Crystal	Symmetry	Theory	Plasma frequency of the Drude term [eV]
yttrium nickel carbide YNiC2	Amm2	r2SCAN, from the optical spectrum	3.22
Mg2TiTaWN5	P63mc	r2SCAN, from the optical spectrum	3.49
intermetallic Ca2Cu7	R-3m	r2SCAN, from the optical spectrum	4.68
scandium telluride Sc2Te	Pnma	r2SCAN+rVV10, from the optical spectrum	1.52
intermetallic YCuSn2	P4/nmm	r2SCAN, from the optical spectrum	4.94